Computed values

Compound, Symmetry, Case, Method, Remark, Result
monoclinic BaSr(CO3)2, "C2/c, monoclinic", -, r2SCAN, -, average on-site IFC (Ba) 95 N/m; average on-site IFC (Sr) 120 N/m; average on-site IFC (C) 888 N/m; average on-site IFC (O) 375 N/m
orthorhombic ZrCu3, "Pmmn, orthorhombic", -, r2SCAN, -, unscreened plasma energy of the conduction electrons 4.17 eV; minimum unscreened plasma energy over polarizations 3.45 eV; energy of the lowest plasmon mode 14.19 eV; solar energy absorption of an opaque layer 44 %; visible light transmittance of a 10 nm film 26 %; hyperbolic window width 0.00 eV
monoclinic Ca2AlWO6, "P2_1/c, monoclinic", -, r2SCAN+U, -, net magnetization 0.10 μB/atom
W(111) [Im-3m]/WSe2(0001) [P6_3/mmc] interface, -, -, r2SCAN+rVV10, this method failed a lab check: work of separation, work of separation (WoS) 1.11 J m⁻²
triclinic K3MoO4, "P-1, triclinic", -, r2SCAN+U, -, V/N 17.3 Å3/atom
rhombohedral BaSnF6, "R-3, rhombohedral", -, r2SCAN, -, "theoretical direct band gap deformation potential ∂E_g,dir/∂ln V -4.24 eV; bulk modulus (K) 43.1 GPa"
SrZrO3(010) [Pnma]/Al(100) [Fm-3m] interface, -, -, r2SCAN+rVV10, this method missed its lab check, high-frequency relative permittivity ε_∞ of the film normal to the interface 4.31
BaAgScTe3, Cmcm, -, r2SCAN+rVV10, -, one-dimensional rms displacement of Ag atoms at 0 K 0.048 Å; one-dimensional rms displacement of Ba atoms at 0 K 0.043 Å; one-dimensional rms displacement of Sc atoms at 0 K 0.053 Å; one-dimensional rms displacement of Te atoms at 0 K 0.041 Å
hexagonal LaIr, "P6_3/mmc, hexagonal", -, r2SCAN, -, imaginary part of the interband dielectric function at 0.5 eV 46; imaginary part of the interband dielectric function at 0.75 eV 43; imaginary part of the interband dielectric function at 1 eV 24; imaginary part of the interband dielectric function at 1.25 eV 18; imaginary part of the interband dielectric function at 1.5 eV 11; imaginary part of the interband dielectric function at 2 eV 11
(001) monoclinic Sr3Au4Cu2 surface, "C2/m, monoclinic", 8.4 Å thick, PBEsol, -, γ_surf 0.65 J m⁻²
Zr2TiO6, P42/mnm, -, r2SCAN, -, average Zr vibrational frequency ω_av 204 cm⁻¹; average Ti vibrational frequency ω_av 276 cm⁻¹; average O vibrational frequency ω_av 421 cm⁻¹
LaPdAu2Zn2, Cmmm, -, r2SCAN, -, Fermi-level density of states g(E_F) in the presence of SOC 0.52 per eV per atom
cubic Co2ZrGe, "Fm-3m, cubic", -, r2SCAN, -, net magnetization 0.50 μB/atom
orthorhombic VSeS, "Imma, orthorhombic", -, r2SCAN, -, crystal density 4.62 g/cc; energy relative to competing phases 99 meV/atom; E_coh 4.26 eV atom⁻¹; density of states at the Fermi level 0.38 per eV per atom
LaRuSn3, I4mm, -, r2SCAN, -, N_5d(E_F) of La in states/(eV·La atom) 0.30; N_4f(E_F) of La in states/(eV·La atom) 0.11; N_4d(E_F) of Ru in states/(eV·Ru atom) 0.66; N_5s(E_F) of Sn in states/(eV·Sn atom) 0.055; N_5p(E_F) of Sn in states/(eV·Sn atom) 0.22
rhombohedral InCu2Sn4, "R-3m, rhombohedral", -, SevenNet-0 (machine-learned potential), -, B_0 47 GPa
antifluorite Mg2Ge, -, p-type carriers, HSE06 + spin-orbit coupling, -, Seebeck coefficient at 600 K and a carrier concentration of 1e+18 cm⁻³ 270 uV/K; Seebeck coefficient at 600 K and a carrier concentration of 1e+19 cm⁻³ 407 uV/K; Seebeck coefficient at 600 K and a carrier concentration of 1e+20 cm⁻³ 228 uV/K; Seebeck coefficient at 600 K and a carrier concentration of 1e+21 cm⁻³ 84 uV/K
monoclinic In2Sb2Se3Te3, "C2/m, monoclinic", "2D slab, 2-layer stack", r2SCAN+D3(BJ), "doubtful: the cells may differ in a second way, such as a distortion that only some of them made, so their differences needn't come from the stated change", cleavage energy E_cl 0.21 J m⁻²
orthorhombic Zr3Mn4Si4, "Immm, orthorhombic", -, r2SCAN, -, B_0 124 GPa
MgSn2P2, Cmc21, -, r2SCAN, -, frequency of the lowest Γ-point optical mode (negative values denote imaginary frequencies) 49.11 cm⁻¹
orthorhombic Ru7IrO16, "Immm, orthorhombic", -, r2SCAN, -, N_4d(E_F) of Ru in states/(eV·Ru atom) 0.72; N_5d(E_F) of Ir in states/(eV·Ir atom) 0.49; N_2p(E_F) of O in states/(eV·O atom) 0.17
Ba3ZnSb2O9, P63/mmc, "neutral O vacancy, site 12k at 0.17 0.34 0.58, O-rich", r2SCAN, -, defect formation energy 3.32 eV
triclinic C7H11NO4S, "P-1, triclinic", -, r2SCAN+rVV10, -, stiffness coefficient c45 -2.7 GPa; stiffness coefficient c46 1.8 GPa; stiffness coefficient c56 -1.3 GPa
trigonal In2SeS, "P3m1, trigonal", -, BEEF-vdW, without LO-TO splitting, top zone-centre optical mode 258 cm⁻¹
FePd8Au2, C2/m, -, r2SCAN, -, Fermi-level density of states g(E_F) in the presence of SOC 0.73 per eV per atom
tetragonal Cu2CdO4, "I4_1/a, tetragonal", -, r2SCAN, -, crystal density 6.76 g/cc; energy relative to competing phases -65 meV/atom; E_coh 3.76 eV atom⁻¹
YAG (Y3Al5O12), Ia-3d, "Mo on Y's site, in the growth that favours it most", r2SCAN with HSE06 band edges, -, defect formation energy E^f for a mid-gap Fermi level 1.16 eV
hexagonal CrMnIr6, "P-6m2, hexagonal", -, r2SCAN, -, mean Bader atomic volume of chromium 8.8 Å^3; mean Bader atomic volume of manganese 8.8 Å^3; mean Bader atomic volume of iridium 15.4 Å^3
BaAlGe, P63/mmc, -, r2SCAN, -, Ge quadrupolar coupling magnitude 3.79 MHz; highest pure quadrupole resonance frequency of germanium 0.632 MHz
La6FeGe2, P-62m, -, r2SCAN, -, net magnetization 0.00 μB/atom
SrGa2Si2O8, P21/c, -, r2SCAN shifted to the HSE06 gap, -, n_∞ 1.61; high-frequency dielectric constant 2.59; RI at 589 nm 1.62; long-wavelength Δn 0.009; birefringence at a wavelength of 589 nm 0.010; constringence 66
hexagonal Y2Rh3Si, "P6_3/mmc, hexagonal", -, r2SCAN, -, formation enthalpy -0.99 eV atom⁻¹